{"compound": "Si", "system": "substitutional C neighboring substitutional S", "method": "r²SCAN", "binding energy of the complex for C_{Si}[0] + S_{Si}[+1] ⇌ (C_{Si}–S_{Si})[+1] (> 0 is attractive) [eV]": 0.67, "binding energy of the complex for C_{Si}[0] + S_{Si}[0] ⇌ (C_{Si}–S_{Si})[0] (> 0 is attractive) [eV]": 1.05}
{"compound": "alpha-Al2O3", "space_group": "R-3c", "system": "C on Al's site next to C on Al's site", "method": "r²SCAN", "remark": "C_Al–C_Al(-6) may not be converged; the host may rearrange around C_Al(-3)", "binding energy of the complex for C_{Al}[-3] + C_{Al}[-3] ⇌ (C_{Al}–C_{Al})[-6] (> 0 is attractive) [eV]": 2.78}
{"compound": "β-Si₃N₄", "space_group": "P6₃/m", "system": "B-on-Si substitution neighboring a N vacancy", "method": "PBE0", "remark": "B_Si–v_N(-2) has rearranged away from the named sites", "binding energy of the complex for B_{Si}[-1] + V_{N}[-1] ⇌ (B_{Si}–V_{N})[-2] (> 0 is attractive) [eV]": -0.66}
{"compound": "monoclinic HfO2", "space_group": "P21/c", "system": "Ca on Hf's site next to F on O's site", "method": "HSE06", "binding energy of the complex for Ca_{Hf}[-2] + F_{O}[+1] ⇌ (Ca_{Hf}–F_{O})[-1] (> 0 is attractive) [eV]": 1.02}
{"compound": "zinc telluride ZnTe", "system": "Te vacancy neighboring interstitial H", "method": "r²SCAN", "remark": "v_Te–H_i can rearrange into a lower defect; v_Te can rearrange into a lower defect", "binding energy of the complex for V_{Te}[0] + Hᵢ[+1] ⇌ (V_{Te}–Hᵢ)[+1] (> 0 is attractive) [eV]": 2.06}
{"compound": "3C-SiC", "system": "B-on-Si substitution neighboring an O-on-C substitution", "method": "HSE06", "binding energy of the complex for B_{Si}[-1] + O_{C}[+2] ⇌ (B_{Si}–O_{C})[+1] (> 0 is attractive) [eV]": 2.48}
{"compound": "hexagonal La₂O₃", "space_group": "P3̄m1", "system": "N-on-O substitution neighboring interstitial H", "method": "r²SCAN", "binding energy of the complex for N_{O}[-1] + Hᵢ[+1] ⇌ (N_{O}–Hᵢ)[0] (> 0 is attractive) [eV]": 1.51, "binding energy of the complex for N_{O}[-1] + Hᵢ[-1] ⇌ (N_{O}–Hᵢ)[-2] (> 0 is attractive) [eV]": -0.08}
{"compound": "monoclinic Ga₂O₃", "system": "Al-on-Ga substitution neighboring an O vacancy", "method": "PBE0", "binding energy of the complex for Al_{Ga}[0] + V_{O}[0] ⇌ (Al_{Ga}–V_{O})[0] (> 0 is attractive) [eV]": -0.13}
{"compound": "baddeleyite (ZrO₂)", "system": "Si-on-Zr substitution neighboring an Y-on-Zr substitution", "method": "HSE06", "remark": "the host may rearrange around Si_Zr–Y_Zr(+1); the host may rearrange around Y_Zr(+1)", "binding energy of the complex for Fermi level at the host's own trapped hole's level (> 0 is attractive) [eV]": 0.46}
{"compound": "tetragonal HfSiO₄", "space_group": "I4₁/amd", "system": "F-on-O substitution neighboring a N-on-O substitution", "method": "HSE06", "remark": "the host may rearrange around F_O–N_O(-2); the host may rearrange around F_O(-1)", "binding energy of the complex for Fermi level at the conduction band minimum (> 0 is attractive) [eV]": -0.19}
{"compound": "ordered Hf₀.₅Zr₀.₅O₂", "space_group": "Pc", "system": "La-on-Zr substitution neighboring a Mg-on-Hf substitution, alloy in an ordered configuration", "method": "HSE06", "remark": "the host may rearrange around La_Zr–Mg_Hf(0); the host may rearrange around Mg_Hf(0)", "binding energy of the complex for neutral pair from neutral constituents (> 0 is attractive) [eV]": 1.37}
{"compound": "c-In₂O₃", "system": "Mg-on-In substitution neighboring a Sn-on-In substitution", "method": "r²SCAN", "binding energy of the complex for Mg_{In}[0] + Sn_{In}[+1] ⇌ (Mg_{In}–Sn_{In})[+1] (> 0 is attractive) [eV]": 0.15, "binding energy of the complex for Mg_{In}[-1] + Sn_{In}[+1] ⇌ (Mg_{In}–Sn_{In})[0] (> 0 is attractive) [eV]": 0.40}